Calculated properties

LiFePO4 (space group Pnma)
functional: r2SCAN
volume of the conventional unit cell: 288.1 Å³
number of atoms in the cell: 28

NbTiMo4 (space group #35)
functional: r2SCAN
volume of the conventional unit cell: 192.4 Å³
number of atoms in the cell: 12
volume per atom: 16.04 Å³

LiRuAs2O6 (space group #146)
functional: HSE06
remark: not the ground state; doubtful
volume of the conventional unit cell (hexagonal axes, 30 atoms): 410.4 Å³

Cu3BrF4 (space group P-1)
functional: r²SCAN+U
volume of the conventional unit cell: 230.1 Å³
number of formula units Z: 2
volume per atom: 14.38 Å³